Simulation summary

Q: What does r2SCAN+rVV10 with HSE06 band edges give for an interstitial hydrogen atom (Hᵢ) in orthorhombic TlAgTe (Pnma, No. 62) (in the growth regime where the defect forms most readily)?
A: The formation energy with Fermi level in mid gap is 1.62 eV.

Task: estimate the r²SCAN result for hexagonal Mo₉Se₁₁ (P6₃/m, No. 176) (300 K) (remark: metallic, and in good metals electrons carry most of the heat; the lattice part leaves out scattering by electrons, so may be too high).
Answer: lattice thermal conductivity within one 100 nm grain (a) 0.86 W/(m K), lattice thermal conductivity within one 100 nm grain (b) 0.86 W/(m K) and lattice thermal conductivity within one 100 nm grain (c) 1.9 W/(m K)